IBrCl2 (space group P-1, no. 2), at 8 GPa; rVV10; softest optical mode frequency at q = 0 (negative if unstable) 56.23 cm-1
CuNiP2O7 (space group C2); r²SCAN+U and HSE06; highest polar LO phonon frequency 1259 cm-1
Cd3Se2S (space group P3m1, no. 156); r²SCAN+rVV10; density ρ 5.36 g cm⁻³; energy relative to competing phases 8 meV per atom; cohesive energy 2.81 eV per atom
In3RuBa (space group Pm-3m, no. 221); r²SCAN; V/N 27.9 A^3/atom
SrLaPdIn (space group F-43m); PBEsol; heat of formation -0.44 eV per atom
Al2Ag2Te3Se (space group C2, no. 5), Al vacancy defect (Vac_Al), in the growth that favours it most; r²SCAN+rVV10 with HSE06 band edges (remark: further charges may be stable); energy of formation for net charge +3 with the electron chemical potential at the VBM 2.33 eV; energy of formation for net charge +2 with the electron chemical potential at the VBM 2.31 eV; energy of formation for net charge +1 with the electron chemical potential at the VBM 2.10 eV; energy of formation for net charge -1 with the electron chemical potential at the VBM 2.63 eV; energy of formation for net charge -3 with the electron chemical potential at the VBM 4.91 eV
MnAgO2 (space group P-1, no. 2); PBEsol; bulk modulus B0 120 GPa
rutile SnO2 (space group P4_2/mnm, no. 136), vacancy–Ta defect pair (Vac_Sn–Ta_Sn); r²SCAN (remark: the host may rearrange around Ta_Sn–v_Sn(0); Ta_Sn–v_Sn can rearrange into a lower defect); (0/2-) charge transition level above the VBM 0.92 eV
Y2RhCuGa4 (space group Amm2); r²SCAN; optical dielectric constant (real part, 633 nm) -1.4; imaginary dielectric function ε2(633 nm) 22
TlCuS2 (space group P-4m2, no. 115); PBEsol; heat of formation -0.25 eV per atom [experiment: TlCuS2 (phase not stated): formation enthalpy -98.6 kJ/mol, or -0.255 eV/atom (298 K, EMF)]
Sc2Zr (space group C2/m); r²SCAN; C11 118 GPa; C12 38.8 GPa; C13 38.8 GPa; C22 126 GPa; C23 44.5 GPa; C33 117 GPa
Ti2Ru3As2 (space group R3m), S on As's site, site 3a at 0 0 0.74, in the growth that favours it most; r²SCAN with HSE06 band edges; defect formation energy at mid-gap 2.12 eV
YRhGe2 (space group R-3m); r²SCAN; optical dielectric constant (real part, 633 nm) -1.7; imaginary dielectric function ε2(633 nm) 12
AlInZnS4 (space group I-4, no. 82); HSE06; calculated smallest direct band-gap energy Eg,dir 3.34 eV; calculated fundamental gap including spin–orbit effects 3.31 eV
In2NP (space group P3m1, no. 156), -0.75% biaxial strain in the (0001) plane; LAK; E_strained − E_unstrained 1.485 meV per atom; half-trace of the in-plane stress tensor (compression negative) -1.289 GPa
BiAu3Pd12 (space group P4/mmm, no. 123); HSE06; calculated band gap Eg 0.00 eV